Computed values

| crystal | space group | theory | remark | result |
|---|---|---|---|---|
| Al6N5As | P3m1, no. 156 | GGA-PBEsol | - | unit cell volume (12 atoms) 147.1 Å³ |
| Zn5Se2Te3 | Imm2, no. 44 | MACE-MPA-0 (machine-learned potential) | - | unit cell volume 545.3 Å³; number of atoms in the cell 20 |
| L21 ZrCu2Al | - | SevenNet-l3i5 (machine-learned potential) | - | unit cell volume 243.6 Å³; number of atoms in the cell 16; volume per atom 15.22 Å³ |
| AuP2 | C2/c, no. 15 | r2SCAN+rVV10 | - | unit cell volume (12 atoms) 220.2 Å³; volume per atom 18.35 Å³ |
| RbMnH3 | Pm-3m, no. 221 | GGA-PBEsol | - | unit cell volume (5 atoms) 63.20 Å³ |
| NaAg3HfO4 | P-43m, no. 215 | SOGGA11 | - | unit cell volume (9 atoms) 201.0 Å³; volume per atom 22.34 Å³ |
| tetragonal scheelite BiVO4 | - | HSE | - | unit cell volume 304.2 Å³; number of formula units Z 4 |
| GeNH6F | R3m | rVV10 | - | unit cell volume (hexagonal axes, 27 atoms) 282.7 Å³ |
| SnSiGe2 | P3m1, no. 156 | GGA-PBE | - | unit cell volume 208.6 Å³; number of atoms in the cell 8 |
| Cu2MnGeS2Te2 | C2 | r²SCAN | - | unit cell volume (Z = 2) 369.1 Å³ |
| KTlInTiCl6 | R3, no. 146 | MACE-MPA-0 (machine-learned potential) | - | unit cell volume (hexagonal axes, 30 atoms) 929.3 Å³; volume per atom 30.98 Å³ |
| Rb2Pt3PuS6 | Fmmm | r2SCAN+rVV10 | - | unit cell volume 2329 Å³; number of atoms in the cell 96 |
| Nb2Ag | I4/mmm, no. 139 | PET-OMAD-S (machine-learned potential) | - | unit cell volume 103.0 Å³; number of formula units Z 2 |
| Sn5S2SeTe2 | R-3m | r²SCAN | - | unit cell volume (hexagonal axes) 839.8 Å³; number of atoms in the cell 30 |
| Cu4Zn2SiGeSe6Te2 | Pm | r²SCAN | - | unit cell volume 364.2 Å³; number of formula units Z 1; volume per atom 22.76 Å³ |
| FeRhO4 | I4_1md, no. 109 | r²SCAN | doubtful | unit cell volume 229.6 Å³; number of atoms in the cell 24 |
| SrPd2Au | R-3m, no. 166 | GGA-PBEsol | - | unit cell volume (hexagonal axes) 267.4 Å³; number of atoms in the cell 12 |
| MgCeNi2P2 | P-3m1, no. 164 | r²SCAN | - | unit cell volume (Z = 1) 93.47 Å³ |
| In6PAs3Sb2 | P3m1, no. 156 | SevenNet-0 (machine-learned potential) | - | unit cell volume 300.3 Å³; number of atoms in the cell 12 |
| InZr2S4 | P2/m | r2SCAN+rVV10 | - | unit cell volume 176.0 Å³; number of formula units Z 1 |
| BiTiSiO5 | P4/nmm, no. 129 | r2SCAN+U+rVV10 | - | unit cell volume (16 atoms) 249.0 Å³; volume per atom 15.56 Å³ |
| MgGa2Se3Te | P1, no. 1 | GGA-PBEsol | - | unit cell volume 186.2 Å³; number of atoms in the cell 7 |
| NbCrMo2C2N2 | P-3m1, no. 164 | optPBE-vdW | - | unit cell volume 162.5 Å³; number of atoms in the cell 16 |
| V3CN2 | R32 | MACE-MPA-0 (machine-learned potential) | - | unit cell volume (hexagonal axes, Z = 3) 162.9 Å³ |
| Cs6RbP | C2/c, no. 15 | r²SCAN | - | unit cell volume 3129 Å³; number of atoms in the cell 32 |
| Li2SiS3 | Imm2, no. 44 | LDA | - | unit cell volume 218.3 Å³; number of atoms in the cell 12 |
| V3S2 | I4/mmm, no. 139 | r2SCAN+D3(BJ) | - | unit cell volume (Z = 2) 142.9 Å³ |
| CdMg3Se4 | I-42m, no. 121 | MS-PBEl | - | unit cell volume 440.6 Å³; number of atoms in the cell 16; volume per atom 27.54 Å³ |
| V3TiRh2 | P4mm, no. 99 | LDA | - | unit cell volume (6 atoms) 79.18 Å³; volume per atom 13.20 Å³ |
| ZnGa2As2 | R-3m | r2SCAN+rVV10 | - | unit cell volume (hexagonal axes) 366.1 Å³; number of atoms in the cell 15 |
| Li3NdBi2 | P-3m1, no. 164 | r²SCAN | - | unit cell volume (6 atoms) 144.9 Å³; volume per atom 24.16 Å³ |
| Lu2WO6 | P2/c, no. 13 | r²SCAN | - | unit cell volume (36 atoms) 429.1 Å³ |